* As₄AuBa₄Cu₃ [Imm2]: GAM (remark: doubtful: it includes the strain energy of another functional's geometry) excess enthalpy over a mechanical mixture of P63/mmc BaCuAs and P63/mmc BaAuAs 4.023 meV/atom